Calculated properties

r²SCAN+U run on Mn₂ZrSnO₆ (space group R3, #146) finished: electrons per atom (filled shells, Sn 5p) = 0.9, band centre from the valence band top (filled shells, Sn 5p) = -5.02 eV, electrons per atom (filled shells, O 2p) = 5.1, band centre from the valence band top (filled shells, O 2p) = -3.31 eV
SG4 run on Zr₃O (space group R3̄c, #167) finished: calculated band gap = 0.00 eV